formula  symmetry  functional  result
TiV<sub>4</sub>Mn  No. 12  DFT (r2SCAN)  occupation n_3d per Ti atom 3.0; mean energy of the filled titanium 3d states measured from the Fermi level -1.59 eV; occupation n_3d per V atom 4.0; mean energy of the filled vanadium 3d states measured from the Fermi level -1.29 eV; occupation n_3d per Mn atom 5.8; mean energy of the filled manganese 3d states measured from the Fermi level -2.09 eV
La<sub>3</sub>PtAu<sub>2</sub>  No. 71  DFT (r2SCAN)  occupation n_5d per Au atom 9.5; mean energy of the filled gold 5d states measured from the Fermi level -5.30 eV
Mg<sub>8</sub>Pd<sub>2</sub>Au  No. 12  DFT (r2SCAN)  occupation n_4d per Pd atom 9.7; mean energy of the filled palladium 4d states measured from the Fermi level -3.31 eV; occupation n_5d per Au atom 9.8; mean energy of the filled gold 5d states measured from the Fermi level -5.22 eV
RbCuAsCl<sub>6</sub>  No. 5  r2SCAN+U+rVV10  occupation n_4p per As atom 2.2; occupation n_3p per Cl atom 5.5; occupied Cl 3p band centre relative to the VBM -2.10 eV
C<sub>4</sub>H<sub>4</sub>BrCu<sub>3</sub>N<sub>6</sub>  No. 2  r2SCAN+rVV10  occupation n_3d per Cu atom 9.7; occupied Cu 3d band centre relative to the VBM -1.60 eV; occupation n_2p per C atom 2.1; occupied C 2p band centre relative to the VBM -6.34 eV; occupation n_2p per N atom 3.1; occupied N 2p band centre relative to the VBM -5.87 eV
Na<sub>3</sub>Tl<sub>3</sub>SrI<sub>8</sub>  No. 166  r2SCAN+rVV10  occupation n_6s per Tl atom 2.0; occupied Tl 6s band centre relative to the VBM -4.03 eV; occupation n_6p per Tl atom 0.9; occupation n_5p per I atom 5.5; occupied I 5p band centre relative to the VBM -1.57 eV
ThPt<sub>3</sub>Si  No. 107  DFT (r2SCAN)  occupation n_6d per Th atom 2.7; mean energy of the filled thorium 6d states measured from the Fermi level -3.50 eV; occupation n_5f per Th atom 0.6; mean energy of the filled thorium 5f states measured from the Fermi level -2.53 eV; occupation n_5d per Pt atom 8.9; mean energy of the filled platinum 5d states measured from the Fermi level -4.07 eV
C<sub>10</sub>H<sub>9</sub>O<sub>3</sub>N<sub>2</sub>Cl·H<sub>2</sub>O  No. 1  r2SCAN+rVV10  occupation n_2p per N atom 3.4; occupied N 2p band centre relative to the VBM -5.02 eV; occupation n_3p per Cl atom 5.0; occupied Cl 3p band centre relative to the VBM -2.68 eV
FeCo<sub>4</sub>Ge  No. 12  DFT (r2SCAN)  occupation n_4p per Ge atom 3.2; mean energy of the filled germanium 4p states measured from the Fermi level -5.00 eV
Ba<sub>3</sub>Rh<sub>2</sub>In<sub>2</sub>  No. 57  DFT (r2SCAN)  occupation n_5p per Ba atom 5.9; mean energy of the filled barium 5p states measured from the Fermi level -13.81 eV; occupation n_4d per Rh atom 8.7; mean energy of the filled rhodium 4d states measured from the Fermi level -1.66 eV; occupation n_5s per In atom 1.5; mean energy of the filled indium 5s states measured from the Fermi level -5.46 eV
MgAg<sub>8</sub>Al<sub>2</sub>  No. 12  DFT (r2SCAN)  occupation n_4d per Ag atom 9.8; mean energy of the filled silver 4d states measured from the Fermi level -5.28 eV; occupation n_3p per Al atom 2.7; mean energy of the filled aluminum 3p states measured from the Fermi level -3.62 eV
La<sub>3</sub>GaTe<sub>2</sub>  No. 70  r2SCAN+rVV10  occupation n_4p per Ga atom 2.3; mean energy of the filled gallium 4p states measured from the Fermi level -0.50 eV; occupation n_5s per Te atom 1.6; mean energy of the filled tellurium 5s states measured from the Fermi level -11.59 eV; occupation n_5p per Te atom 4.4; mean energy of the filled tellurium 5p states measured from the Fermi level -3.31 eV
BaSrAuIn  Amm2  DFT (r2SCAN)  occupation n_5p per In atom 3.0; mean energy of the filled indium 5p states measured from the Fermi level -1.43 eV
C13H11Br2NO  P-1  r2SCAN+rVV10  occupation n_2p per N atom 2.9; occupied N 2p band centre relative to the VBM -7.21 eV; occupation n_4p per Br atom 5.3; occupied Br 4p band centre relative to the VBM -1.30 eV
SrCd  Pm-3m  DFT (r2SCAN)  occupation n_4d per Cd atom 10; mean energy of the filled cadmium 4d states measured from the Fermi level -8.92 eV
Cr<sub>2</sub>S<sub>2</sub>IBr  No. 25  r2SCAN+rVV10  occupation n_3d per Cr atom 4.7; occupied Cr 3d band centre relative to the VBM -2.32 eV; occupation n_3p per S atom 4.6; occupied S 3p band centre relative to the VBM -3.29 eV; occupation n_5p per I atom 5.2; occupied I 5p band centre relative to the VBM -2.10 eV
CrFe4Ir  F-43m  DFT (r2SCAN)  occupation n_3d per Cr atom 4.9; mean energy of the filled chromium 3d states measured from the Fermi level -2.32 eV; occupation n_3d per Fe atom 6.7; mean energy of the filled iron 3d states measured from the Fermi level -2.72 eV; occupation n_5d per Ir atom 8.1; mean energy of the filled iridium 5d states measured from the Fermi level -2.86 eV
CaAmV2O8  I-4m2  DFT (r2SCAN)  occupation n_2p per O atom 4.8; occupied O 2p band centre relative to the VBM -2.37 eV
Ba<sub>6</sub>NiAg<sub>3</sub>  No. 14  DFT (r2SCAN)  occupation n_5p per Ba atom 6.0; mean energy of the filled barium 5p states measured from the Fermi level -14.40 eV; occupation n_3d per Ni atom 9.2; mean energy of the filled nickel 3d states measured from the Fermi level -1.49 eV; occupation n_4d per Ag atom 9.9; mean energy of the filled silver 4d states measured from the Fermi level -4.92 eV
LiInMo<sub>2</sub>O<sub>8</sub>  No. 14  DFT (r2SCAN)  occupation n_5s per In atom 0.5; occupied In 5s band centre relative to the VBM -5.15 eV; occupation n_5p per In atom 0.7; occupied In 5p band centre relative to the VBM -3.49 eV; occupation n_4d per Mo atom 3.4; occupied Mo 4d band centre relative to the VBM -3.37 eV
Ca<sub>2</sub>Sb  No. 139  r2SCAN+rVV10  occupation n_5s per Sb atom 1.8; occupied Sb 5s band centre relative to the VBM -9.16 eV; occupation n_5p per Sb atom 5.0; occupied Sb 5p band centre relative to the VBM -2.29 eV
RbZn<sub>2</sub>(HPO<sub>4</sub>)(PO<sub>4</sub>)  No. 2  DFT (r2SCAN)  occupation n_3p per P atom 1.1; occupied P 3p band centre relative to the VBM -5.03 eV; occupation n_2p per O atom 5.2; occupied O 2p band centre relative to the VBM -2.88 eV
Be<sub>4</sub>B<sub>6</sub>O<sub>12</sub>Se  No. 217  DFT (r2SCAN)  occupation n_2p per B atom 1.1; occupied B 2p band centre relative to the VBM -6.70 eV; occupation n_2p per O atom 4.9; occupied O 2p band centre relative to the VBM -4.64 eV; occupation n_4p per Se atom 4.5; occupied Se 4p band centre relative to the VBM -0.40 eV
CdS  No. 87  r2SCAN+rVV10  occupation n_4d per Cd atom 10; occupied Cd 4d band centre relative to the VBM -7.61 eV; occupation n_3p per S atom 5.2; occupied S 3p band centre relative to the VBM -1.91 eV
Y8CSe4S3  R-3m  DFT (r2SCAN)  occupation n_4d per Y atom 2.1; occupation n_2p per C atom 3.4; mean energy of the filled carbon 2p states measured from the Fermi level -2.69 eV; occupation n_4p per Se atom 4.7; mean energy of the filled selenium 4p states measured from the Fermi level -4.76 eV; occupation n_3p per S atom 4.6
ScGeO  No. 129  DFT (r2SCAN)  occupation n_3d per Sc atom 1.4; mean energy of the filled scandium 3d states measured from the Fermi level -4.49 eV; occupation n_4s per Ge atom 1.4; mean energy of the filled germanium 4s states measured from the Fermi level -8.33 eV; occupation n_4p per Ge atom 2.8; mean energy of the filled germanium 4p states measured from the Fermi level -3.14 eV
Ca<sub>5</sub>Ga<sub>2</sub>As  No. 140  DFT (r2SCAN)  occupation n_4p per As atom 4.9; mean energy of the filled arsenic 4p states measured from the Fermi level -2.51 eV
RbTlPuCl<sub>6</sub>  No. 9  r2SCAN+U  occupation n_4p per Rb atom 6.0; occupied Rb 4p band centre relative to the VBM -8.81 eV; occupation n_6s per Tl atom 2.0; occupied Tl 6s band centre relative to the VBM -2.70 eV; occupation n_6p per Tl atom 0.6; occupation n_6d per Pu atom 2.3
CoNi  No. 166  DFT (r2SCAN)  occupation n_3d per Co atom 7.7; mean energy of the filled cobalt 3d states measured from the Fermi level -2.88 eV; occupation n_3d per Ni atom 8.8; mean energy of the filled nickel 3d states measured from the Fermi level -2.41 eV
Na<sub>2</sub>MgZnF<sub>6</sub>  No. 14  DFT (r2SCAN)  occupation n_3d per Zn atom 10; occupied Zn 3d band centre relative to the VBM -2.36 eV; occupation n_2p per F atom 5.8; occupied F 2p band centre relative to the VBM -1.99 eV
YRh4Bi  F-43m  DFT (r2SCAN)  occupation n_4d per Y atom 2.1; mean energy of the filled yttrium 4d states measured from the Fermi level -2.82 eV; occupation n_4d per Rh atom 8.3; mean energy of the filled rhodium 4d states measured from the Fermi level -2.49 eV; occupation n_6s per Bi atom 1.7; mean energy of the filled bismuth 6s states measured from the Fermi level -11.40 eV
AgAu4Bi  F-43m  DFT (r2SCAN)  occupation n_4d per Ag atom 9.9; mean energy of the filled silver 4d states measured from the Fermi level -4.21 eV; occupation n_5d per Au atom 9.8; mean energy of the filled gold 5d states measured from the Fermi level -4.25 eV; occupation n_6s per Bi atom 2.0; mean energy of the filled bismuth 6s states measured from the Fermi level -10.93 eV